Calculated properties

At the HSE06 hybrid DFT level, Ge substituting for Si at the Al(001)/Si(001) interface (at a coverage of 1.69 × 10¹⁴ atoms cm⁻²) (remark: an idealized interface; the same calculation in r2SCAN failed its lab check) shows a change in n-type Schottky barrier height (doped − undoped) of -0.02 eV.